Calculated properties

PET-MAD-S 1.6 (machine-learned potential) predicts that Al2SeS (space group P2/m) (remark: without LO-TO splitting) has a highest zone-center phonon frequency of 465 cm⁻¹. r²SCAN predicts that V$_2$Pt$_9$Zn (space group P4/mmm, #123) has a states at the Fermi level per eV per atom of its element (V 3d) of 0.83, a states at the Fermi level per eV per atom of its element (Pt 5d) of 0.71 and a states at the Fermi level per eV per atom of its element (Zn 3d) of 0.005. r²SCAN gives Ni2PdP (space group Cmcm) a formation energy of -0.49 eV per atom. r2SCAN+U+rVV10 predicts that Na2TlVBr6 (space group P1) has an energy above hull of 55 meV/atom, a density of 4.35 g/cm³ and a formation energy with spin-orbit coupling of -1.260 eV/atom. r2SCAN+rVV10 gives amorphous Ti37Hf32Al31 oxide (remark: a learned potential made the glass) a density of 5.69 g/cm³. PBEsol with spin–orbit coupling predicts that ScTe (space group P6$_3$/mmc, #194) has a highest phonon energy of 29 meV. r²SCAN gives La$_4$IrSn (space group C2/c, #15) a states at the Fermi level per eV per atom of its element (La 5d) of 0.87, a states at the Fermi level per eV per atom of its element (La 4f) of 0.10, a states at the Fermi level per eV per atom of its element (Ir 5d) of 0.15, a states at the Fermi level per eV per atom of its element (Sn 5s) of 0.022 and a states at the Fermi level per eV per atom of its element (Sn 5p) of 0.25. r²SCAN predicts that Ca$_3$CuRhO$_6$ (space group C2/c, #15) has a site moments (Cu) of 0.58 μB and a site moments (Rh) of -0.47 μB. r2SCAN with spin–orbit coupling predicts that CB electrons in CaAl$_4$O$_7$ (space group C2/c, #15) has a Seebeck coefficient at 900 K (doping 1e+18 per cm³) of -530 μV/K, a Seebeck coefficient at 900 K (doping 1e+19 per cm³) of -334 μV/K and a Seebeck coefficient at 900 K (doping 1e+20 per cm³) of -152 μV/K. r2SCAN+U gives BaTi3(BO3)4 (space group C2) a net magnetic moment of 0.00 μB per atom. r²SCAN gives Pd12AlSb3 (space group P4/mmm) a calculated band gap with spin-orbit coupling of 0.00 eV. r²SCAN gives La$_3$Au$_2$ (space group P4/mbm, #127) a states at Fermi level with spin-orbit coupling of 1.05 per eV per atom. r²SCAN predicts that a P$_{\mathrm{C}}$ center (next to 3 Nb and 3 Zr) in ZrNb$_3$Al$_2$C$_2$ (space group P3m1, #156) (sublattice concentration 1/8) has a lattice constant a of 3.187 Å, a lattice constant c of 14.12 Å, a mean distance from the doped site to its 6 nearest neighbours of 2.374 Å and a change in volume per atom of 2.442 %. r²SCAN gives Sc$_4$Rh$_3$Pt (space group R-3m, #166) a mean interband ε2 from 800 to 2500 nm of 24. r2SCAN+rVV10 predicts that Tb$_7$IrBr$_{12}$ (space group R-3, #148) has a mean Bader basin volume (Tb) of 17.9 Å³, a mean Bader basin volume (Ir) of 36.7 Å³ and a mean Bader basin volume (Br) of 38.1 Å³. In the lab, Al5O6(BO3) (Cmc21) shows a thermal conductivity of 4.96 W/(m K) (ceramic, 298 K, 99% dense). r²SCAN gives mullite-type Al$_5$O$_6$(BO$_3$) a lattice thermal conductivity along a at 300 K by the Boltzmann equation in r2SCAN of 11.32 W/(m K), a lattice thermal conductivity along b at 300 K by the Boltzmann equation in r2SCAN of 6.95 W/(m K), a lattice thermal conductivity along c at 300 K by the Boltzmann equation in r2SCAN of 9.53 W/(m K), a free path beyond which half of the heat is carried at 300 K by the Boltzmann equation in r2SCAN of 64.6 nm, a mean lattice thermal conductivity with one isotope of each element at 300 K by the Boltzmann equation in r2SCAN of 9.29 W/(m K) and a share of the heat-carrying phonons' scattering that is by four-phonon collisions at 300 K by the Boltzmann equation in r2SCAN of 11.4 %. MACE-MPA-0 (machine-learned potential) predicts that Co$_2$Pt$_8$ZnCd (space group I4/mmm, #139) (10 GPa) has a lowest optical phonon at the zone centre (negative if imaginary) of 62.43 cm⁻¹. an optimally tuned hybrid (PBE-based) predicts that NaAg$_4$F$_5$ (space group I4/m, #87) has a tuned share of exact exchange at short range of 39.9 % and a spread of the Wannier function that it's tuned on of 0.71 Å². r2SCAN+U predicts that Bi12FeO20 (space group I222) has an energy above hull of 18 meV/atom, a density of 9.02 g/cm³ and a formation energy with spin-orbit coupling of -1.210 eV/atom. r2SCAN+rVV10 gives Cs$_3$KTl$_2$Br$_6$ (space group C2/m, #12) an energy above hull of 41 meV/atom, a cohesive energy of 3.04 eV/atom, a density of 4.49 g/cm³ and a formation energy with spin-orbit coupling of -1.607 eV/atom. r²SCAN gives a neutral As vacancy in SrCuAs2O7 (space group P21/c) (site 4e at 0.33 0.19 0.01, As-rich) a formation energy of 7.64 eV. r²SCAN predicts that Sc$_3$GaS$_6$ (space group Cmc2$_1$, #36) has a formation energy of -1.78 eV per atom. r²SCAN gives a (11-20)-oriented surface of FrRhF$_6$ (space group R-3, #148) (12.0 Å slab) a net magnetic moment of 0.25 μB per atom. r2SCAN+rVV10 predicts that amorphous Al45Si30Y25 oxide (remark: a learned potential made the glass; this method failed its lab check; its conductivities tend to be low) has a Allen-Feldman thermal conductivity at 300 K of 0.944 W/(m K) and a thermal diffusivity at 300 K of 0.432 mm²/s.